Calculated properties

AgPt₂Se₃ (No. 164) by r2SCAN + spin-orbit coupling (remark: The undoped crystal's own electrons and holes change the coefficient by 10 μV/K or more up to 10¹⁹ per cm³ at 300 K, up to 10²⁰ at 600 K and up to 10²¹ at 900 K, and the second set's often at heavier doping and lower temperature too. Those values, of which some even have their sign reversed, hang on the gap, and on giving electrons and holes the same relaxation time. r2SCAN usually makes a gap too narrow. HSE06 gives these bands a gap of 0.55 eV) => undoped electrical conductivity over relaxation time along the a axis at 300 K 0.11 ×10¹⁸ per Ω m s, undoped electrical conductivity over relaxation time along the a axis at 600 K 3.2 ×10¹⁸ per Ω m s, undoped electrical conductivity over relaxation time along the a axis at 900 K 12 ×10¹⁸ per Ω m s, intrinsic c-axis conductivity normalised by the relaxation time τ at 300 K 0.044 ×10¹⁸ per Ω m s, intrinsic c-axis conductivity normalised by the relaxation time τ at 600 K 1.2 ×10¹⁸ per Ω m s, intrinsic c-axis conductivity normalised by the relaxation time τ at 900 K 3.9 ×10¹⁸ per Ω m s
Sr4PdTi3O12 (P-1) by r2SCAN + spin-orbit coupling (remark: The undoped crystal's own electrons and holes change the coefficient by 10 μV/K or more up to 10¹⁹ per cm³ at 900 K, and the second set's often at heavier doping and lower temperature too. Those values hang on the gap, and on giving electrons and holes the same relaxation time. r2SCAN usually makes a gap too narrow) => electrical conductivity per relaxation time σ/τ of the undoped material in its most conductive direction at 600 K 0.00048 ×10¹⁸ per Ω m s, electrical conductivity per relaxation time σ/τ of the undoped material in its most conductive direction at 900 K 0.030 ×10¹⁸ per Ω m s, second-largest principal value of intrinsic σ/τ at 600 K 0.00048 ×10¹⁸ per Ω m s, second-largest principal value of intrinsic σ/τ at 900 K 0.030 ×10¹⁸ per Ω m s, σ3/τ (undoped, 600 K) 2e-05 ×10¹⁸ per Ω m s, σ3/τ (undoped, 900 K) 0.0039 ×10¹⁸ per Ω m s
La3CuSnSe7 (P63) by r2SCAN + spin-orbit coupling => undoped electrical conductivity over relaxation time along the a axis at 900 K 0.00049 ×10¹⁸ per Ω m s, intrinsic c-axis conductivity normalised by the relaxation time τ at 900 K 0.00085 ×10¹⁸ per Ω m s
Ga₄SnSb₂Te (No. 121) by HSE06 + spin-orbit coupling => undoped electrical conductivity over relaxation time along the a axis at 600 K 0.0056 ×10¹⁸ per Ω m s, undoped electrical conductivity over relaxation time along the a axis at 900 K 0.094 ×10¹⁸ per Ω m s, intrinsic c-axis conductivity normalised by the relaxation time τ at 600 K 0.0057 ×10¹⁸ per Ω m s, intrinsic c-axis conductivity normalised by the relaxation time τ at 900 K 0.093 ×10¹⁸ per Ω m s
anti-K2NiF4-type Sr₄P₂O by r2SCAN + spin-orbit coupling => undoped electrical conductivity over relaxation time along the a axis at 900 K 0.00074 ×10¹⁸ per Ω m s, intrinsic c-axis conductivity normalised by the relaxation time τ at 900 K 0.00024 ×10¹⁸ per Ω m s
Ca₃Ga₅ (No. 63) by HSE06 + spin-orbit coupling => intrinsic c-axis conductivity normalised by the relaxation time τ at 300 K 130 ×10¹⁸ per Ω m s, intrinsic c-axis conductivity normalised by the relaxation time τ at 600 K 130 ×10¹⁸ per Ω m s, intrinsic c-axis conductivity normalised by the relaxation time τ at 900 K 130 ×10¹⁸ per Ω m s
CuSn₂As₃ (No. 9) by r2SCAN + spin-orbit coupling (remark: The undoped crystal's own electrons and holes change the coefficient by 10 μV/K or more up to 10¹⁹ per cm³ at 300 K, up to 10²⁰ at 600 K and up to 10²⁰ at 900 K, and the second set's often at heavier doping and lower temperature too. Those values, of which some even have their sign reversed, hang on the overlap, and on giving electrons and holes the same relaxation time. r2SCAN can close a real gap) => σ3/τ (undoped, 300 K) 1.3 ×10¹⁸ per Ω m s, σ3/τ (undoped, 600 K) 4.2 ×10¹⁸ per Ω m s, σ3/τ (undoped, 900 K) 9.0 ×10¹⁸ per Ω m s
ordered RuAs₁.₅P₀.₅ (No. 6) by r2SCAN + spin-orbit coupling (remark: The undoped crystal's own electrons and holes change the coefficient by 10 μV/K or more up to 10¹⁸ per cm³ at 600 K and up to 10²⁰ at 900 K, and the second set's often at heavier doping and lower temperature too. Those values hang on the gap, and on giving electrons and holes the same relaxation time. r2SCAN usually makes a gap too narrow. HSE06 gives these bands a gap of 0.84 eV) => electrical conductivity per relaxation time σ/τ of the undoped material in its most conductive direction at 300 K 0.00035 ×10¹⁸ per Ω m s, electrical conductivity per relaxation time σ/τ of the undoped material in its most conductive direction at 600 K 0.098 ×10¹⁸ per Ω m s, electrical conductivity per relaxation time σ/τ of the undoped material in its most conductive direction at 900 K 0.85 ×10¹⁸ per Ω m s, second-largest principal value of intrinsic σ/τ at 300 K 0.00025 ×10¹⁸ per Ω m s, second-largest principal value of intrinsic σ/τ at 600 K 0.076 ×10¹⁸ per Ω m s, second-largest principal value of intrinsic σ/τ at 900 K 0.74 ×10¹⁸ per Ω m s
LuBiO₂ (No. 166) by HSE06 + spin-orbit coupling => undoped electrical conductivity over relaxation time along the a axis at 300 K 860 ×10¹⁸ per Ω m s, undoped electrical conductivity over relaxation time along the a axis at 600 K 880 ×10¹⁸ per Ω m s, undoped electrical conductivity over relaxation time along the a axis at 900 K 870 ×10¹⁸ per Ω m s, intrinsic c-axis conductivity normalised by the relaxation time τ at 300 K 0.58 ×10¹⁸ per Ω m s, intrinsic c-axis conductivity normalised by the relaxation time τ at 600 K 1.0 ×10¹⁸ per Ω m s, intrinsic c-axis conductivity normalised by the relaxation time τ at 900 K 1.9 ×10¹⁸ per Ω m s
SrTeSe2 (Pm) by r2SCAN + spin-orbit coupling (remark: The undoped crystal's own electrons and holes change the coefficient by 10 μV/K or more up to 10¹⁸ per cm³ at 600 K and up to 10¹⁹ at 900 K, and the second set's often at heavier doping and lower temperature too. Those values, of which some even have their sign reversed, hang on the gap, and on giving electrons and holes the same relaxation time. r2SCAN usually makes a gap too narrow. HSE06 gives these bands a gap of 0.78 eV) => σ3/τ (undoped, 300 K) 3.7e-05 ×10¹⁸ per Ω m s, σ3/τ (undoped, 600 K) 0.011 ×10¹⁸ per Ω m s, σ3/τ (undoped, 900 K) 0.090 ×10¹⁸ per Ω m s
ordered In₀.₅Al₀.₅S (No. 15) by HSE06 + spin-orbit coupling => electrical conductivity per relaxation time σ/τ of the undoped material in its most conductive direction at 600 K 0.0031 ×10¹⁸ per Ω m s, electrical conductivity per relaxation time σ/τ of the undoped material in its most conductive direction at 900 K 0.10 ×10¹⁸ per Ω m s, second-largest principal value of intrinsic σ/τ at 600 K 0.00050 ×10¹⁸ per Ω m s, second-largest principal value of intrinsic σ/τ at 900 K 0.017 ×10¹⁸ per Ω m s, σ3/τ (undoped, 600 K) 0.00049 ×10¹⁸ per Ω m s, σ3/τ (undoped, 900 K) 0.017 ×10¹⁸ per Ω m s
Sr₂Cu₂S₃ (No. 12) by r2SCAN + spin-orbit coupling (remark: The undoped crystal's own electrons and holes change the coefficient by 10 μV/K or more up to 10¹⁸ per cm³ at 900 K, and the second set's often at heavier doping and lower temperature too. Those values hang on the gap, and on giving electrons and holes the same relaxation time. r2SCAN usually makes a gap too narrow. HSE06 gives these bands a gap of 1.84 eV) => electrical conductivity per relaxation time σ/τ of the undoped material at 600 K 0.00046 ×10¹⁸ per Ω m s, electrical conductivity per relaxation time σ/τ of the undoped material at 900 K 0.024 ×10¹⁸ per Ω m s
Y₃Pd₂Si₃ (No. 63) by r2SCAN + spin-orbit coupling (remark: The undoped crystal's own electrons and holes change the coefficient by 10 μV/K or more up to 10²¹ per cm³ at 300 K, up to 10²¹ at 600 K and up to 10²¹ at 900 K, and the second set's often at heavier doping and lower temperature too. Those values hang on the overlap, and on giving electrons and holes the same relaxation time. HSE06 gives these bands no gap) => undoped electrical conductivity over relaxation time along the a axis at 300 K 190 ×10¹⁸ per Ω m s, undoped electrical conductivity over relaxation time along the a axis at 600 K 190 ×10¹⁸ per Ω m s, undoped electrical conductivity over relaxation time along the a axis at 900 K 190 ×10¹⁸ per Ω m s, undoped electrical conductivity over relaxation time along the b axis at 300 K 170 ×10¹⁸ per Ω m s, undoped electrical conductivity over relaxation time along the b axis at 600 K 170 ×10¹⁸ per Ω m s, undoped electrical conductivity over relaxation time along the b axis at 900 K 170 ×10¹⁸ per Ω m s
HfNiSi (No. 62) by HSE06 + spin-orbit coupling => intrinsic c-axis conductivity normalised by the relaxation time τ at 300 K 24 ×10¹⁸ per Ω m s, intrinsic c-axis conductivity normalised by the relaxation time τ at 600 K 25 ×10¹⁸ per Ω m s, intrinsic c-axis conductivity normalised by the relaxation time τ at 900 K 30 ×10¹⁸ per Ω m s
Nb₂Ru₃Sn₂ (No. 160) by HSE06 + spin-orbit coupling => electrical conductivity per relaxation time σ/τ of the undoped material at 600 K 0.011 ×10¹⁸ per Ω m s, electrical conductivity per relaxation time σ/τ of the undoped material at 900 K 0.18 ×10¹⁸ per Ω m s
BiGeTe₃ (No. 162) by HSE06 + spin-orbit coupling => electrical conductivity per relaxation time σ/τ of the undoped material at 300 K 0.074 ×10¹⁸ per Ω m s, electrical conductivity per relaxation time σ/τ of the undoped material at 600 K 0.52 ×10¹⁸ per Ω m s, electrical conductivity per relaxation time σ/τ of the undoped material at 900 K 1.5 ×10¹⁸ per Ω m s
NbOI2 (C2) by HSE06 + spin-orbit coupling => electrical conductivity per relaxation time σ/τ of the undoped material in its most conductive direction at 900 K 0.00097 ×10¹⁸ per Ω m s, second-largest principal value of intrinsic σ/τ at 900 K 0.00069 ×10¹⁸ per Ω m s, σ3/τ (undoped, 900 K) 8.5e-05 ×10¹⁸ per Ω m s
Li7Ge2 (Cmmm) by HSE06 + spin-orbit coupling => electrical conductivity per relaxation time σ/τ of the undoped material at 300 K 140 ×10¹⁸ per Ω m s, electrical conductivity per relaxation time σ/τ of the undoped material at 600 K 140 ×10¹⁸ per Ω m s, electrical conductivity per relaxation time σ/τ of the undoped material at 900 K 140 ×10¹⁸ per Ω m s
BiInS₂ (No. 15) by r2SCAN + spin-orbit coupling (remark: The undoped crystal's own electrons and holes change the coefficient by 10 μV/K or more up to 10²¹ per cm³ at 300 K, up to 10²¹ at 600 K and up to 10²¹ at 900 K, and the second set's often at heavier doping and lower temperature too. Those values, of which some even have their sign reversed, hang on the overlap, and on giving electrons and holes the same relaxation time. r2SCAN can close a real gap. HSE06 gives these bands no gap) => σ3/τ (undoped, 300 K) 6.0 ×10¹⁸ per Ω m s, σ3/τ (undoped, 600 K) 6.2 ×10¹⁸ per Ω m s, σ3/τ (undoped, 900 K) 6.7 ×10¹⁸ per Ω m s
BaLaAuTeSe2 (Cmcm) by HSE06 + spin-orbit coupling => electrical conductivity per relaxation time σ/τ of the undoped material at 900 K 0.00025 ×10¹⁸ per Ω m s
Sr2MgBi2 (Cmc21) by HSE06 + spin-orbit coupling => electrical conductivity per relaxation time σ/τ of the undoped material at 300 K 8.2e-05 ×10¹⁸ per Ω m s, electrical conductivity per relaxation time σ/τ of the undoped material at 600 K 0.022 ×10¹⁸ per Ω m s, electrical conductivity per relaxation time σ/τ of the undoped material at 900 K 0.20 ×10¹⁸ per Ω m s
zirconium silicon telluride (No. 129) by r2SCAN + spin-orbit coupling (remark: The undoped crystal's own electrons and holes change the coefficient by 10 μV/K or more up to 10²¹ per cm³ at 300 K, up to 10²¹ at 600 K and up to 10²¹ at 900 K, and the second set's often at heavier doping and lower temperature too. Those values, of which some even have their sign reversed, hang on the overlap, and on giving electrons and holes the same relaxation time. r2SCAN can close a real gap. HSE06 gives these bands no gap) => electrical conductivity per relaxation time σ/τ of the undoped material at 300 K 230 ×10¹⁸ per Ω m s, electrical conductivity per relaxation time σ/τ of the undoped material at 600 K 220 ×10¹⁸ per Ω m s, electrical conductivity per relaxation time σ/τ of the undoped material at 900 K 220 ×10¹⁸ per Ω m s
MgSb₄Se₇ (No. 12) by r2SCAN + spin-orbit coupling (remark: The undoped crystal's own electrons and holes change the coefficient by 10 μV/K or more up to 10¹⁸ per cm³ at 600 K and up to 10¹⁹ at 900 K, and the second set's often at heavier doping and lower temperature too. Those values, of which some even have their sign reversed, hang on the gap, and on giving electrons and holes the same relaxation time. r2SCAN usually makes a gap too narrow. HSE06 gives these bands a gap of 0.57 eV) => electrical conductivity per relaxation time σ/τ of the undoped material at 300 K 0.00028 ×10¹⁸ per Ω m s, electrical conductivity per relaxation time σ/τ of the undoped material at 600 K 0.073 ×10¹⁸ per Ω m s, electrical conductivity per relaxation time σ/τ of the undoped material at 900 K 0.57 ×10¹⁸ per Ω m s
InMo₃Se₃ (No. 176) by r2SCAN + spin-orbit coupling (remark: The undoped crystal's own electrons and holes change the coefficient by 10 μV/K or more up to 10²⁰ per cm³ at 300 K, up to 10²⁰ at 600 K and up to 10²⁰ at 900 K, and the second set's often at heavier doping and lower temperature too. Those values, of which some even have their sign reversed, hang on the overlap, and on giving electrons and holes the same relaxation time. r2SCAN can close a real gap. HSE06 gives these bands no gap) => electrical conductivity per relaxation time σ/τ of the undoped material at 300 K 60 ×10¹⁸ per Ω m s, electrical conductivity per relaxation time σ/τ of the undoped material at 600 K 67 ×10¹⁸ per Ω m s, electrical conductivity per relaxation time σ/τ of the undoped material at 900 K 68 ×10¹⁸ per Ω m s